DFT results

| formula | space group | functional | result |
|---|---|---|---|
| orthorhombic GdMnAl₄ | Pmma | r²SCAN | volume of the conventional unit cell (12 atoms) 214.2 Å³ |
| trigonal NaFeAlH₆ | P312 | r2SCAN+rVV10 | volume of the conventional unit cell 78.30 Å³; number of atoms in the cell 9 |
| trigonal Pt₃Zn₂Sn | P-3m1 | GGA-PBEsol | volume of the conventional unit cell 92.39 Å³; number of formula units Z 1 |
| tetragonal MnCuAu₂ | I4/mmm | r²SCAN | volume of the conventional unit cell 124.0 Å³; number of formula units Z 2 |
| rhombohedral La₂GaTe | R-3m | AM05 | volume of the conventional unit cell (hexagonal axes, Z = 3) 379.6 Å³ |
| Ta | Im-3m | GGA-PBE | volume of the conventional unit cell (2 atoms) 36.45 Å³; volume per atom 18.23 Å³ |
| MgPt2Ga | P4/mmm | r²SCAN | volume of the conventional unit cell 59.71 Å³; number of atoms in the cell 4 |
| tetragonal Ba₂Nd₂Hg₂H | I-4 | r2SCAN+rVV10 | volume of the conventional unit cell (28 atoms) 871.6 Å³ |
| TaNbP2 | P-6m2 | r²SCAN | volume of the conventional unit cell 63.61 Å³; number of formula units Z 1; volume per atom 15.90 Å³ |
| rhombohedral La₂PtSe | R-3m | GGA-PBEsol | volume of the conventional unit cell (hexagonal axes, Z = 3) 328.8 Å³; volume per atom 27.40 Å³ |
| monoclinic AgIr₂Cu₂₁ | P2/m | GGA-PBEsol | volume of the conventional unit cell 284.2 Å³; number of atoms in the cell 24 |
| tetragonal Ta₄FeP | P4/mcc | GGA-PBEsol | volume of the conventional unit cell (12 atoms) 184.7 Å³ |
| Ti3Si5Sb | Pmmn | r²SCAN | volume of the conventional unit cell 276.7 Å³; number of formula units Z 2; volume per atom 15.37 Å³ |
| monoclinic In₃PAsSb | Cm | GGA-PBEsol | volume of the conventional unit cell 350.3 Å³; number of atoms in the cell 12 |
| Li3TaSe2Te2 | Cmm2 | r²SCAN | volume of the conventional unit cell (Z = 2) 535.8 Å³; volume per atom 33.49 Å³ |
| chalcopyrite CuAlTe₂ | - | GGA-PBEsol | volume of the conventional unit cell 430.5 Å³; number of atoms in the cell 16 |
| cubic MoGe | P2₁3 | GGA-PBEsol | volume of the conventional unit cell (8 atoms) 120.8 Å³; volume per atom 15.10 Å³ |
| tetragonal Li₂BiSbO₆ | P4/m | GGA-PBE | volume of the conventional unit cell 124.5 Å³; number of atoms in the cell 10 |
| rhombohedral Bi₂Sn₃Te₆ | R-3m | r2SCAN+rVV10 | volume of the conventional unit cell (hexagonal axes) 1101 Å³; number of atoms in the cell 33 |
| tetragonal CuInSb | I4mm | HSE03 | volume of the conventional unit cell 130.1 Å³; number of atoms in the cell 6 |
| rhombohedral Pb₅C₂Ge₂Sn | R3m | GGA-PBEsol | volume of the conventional unit cell (hexagonal axes) 745.4 Å³; number of atoms in the cell 30 |
| cubic TiWRuNi | F-43m | PET-OMat-S (machine-learned potential) | volume of the conventional unit cell (Z = 4) 228.8 Å³ |
| C6H11Cl13N2Zn6 | C2 | r2SCAN+rVV10 | volume of the conventional unit cell 2532 Å³; number of atoms in the cell 152 |
| triclinic RbSO₄F | P-1 | SevenNet-l3i5 (machine-learned potential) | volume of the conventional unit cell (14 atoms) 241.6 Å³ |
| tetragonal Zr₅Mo₂ | I4/mmm | r2SCAN+rVV10 | volume of the conventional unit cell (Z = 2) 289.1 Å³ |
| rhombohedral NbIO₆ | R-3 | r2SCAN+D4 | volume of the conventional unit cell (hexagonal axes) 293.3 Å³; number of atoms in the cell 24; volume per atom 12.22 Å³ |
| cubic HfOS | P2₁3 | PET-MAD-S 1.6+D3(BJ) (machine-learned potential) | volume of the conventional unit cell (12 atoms) 180.9 Å³; volume per atom 15.08 Å³ |
| rhombohedral Ge₂SbTe₄ | R-3m | r2SCAN+rVV10 | volume of the conventional unit cell (hexagonal axes) 616.6 Å³; number of formula units Z 3; volume per atom 29.36 Å³ |
| monoclinic PbSn₂ZnSe₄ | Cm | HSE06 | volume of the conventional unit cell 458.7 Å³; number of formula units Z 2; volume per atom 28.67 Å³ |
| Rb2ZrCl2Br4 | C2/m | r²SCAN | volume of the conventional unit cell (Z = 2) 589.9 Å³ |
| tetragonal Cu₂TlAlSe₄ | I-4 | r2SCAN+SOC | volume of the conventional unit cell 376.4 Å³; number of formula units Z 2; volume per atom 23.52 Å³ |
| monoclinic SrNiSnSi | Pm | SevenNet-0 (machine-learned potential) | volume of the conventional unit cell 174.1 Å³; number of atoms in the cell 8; volume per atom 21.76 Å³ |